Calculated properties

Calculations on ZnNiCr4Se8 (F-43m) with r2SCAN yield a net magnetic moment of 0.95 μB per atom.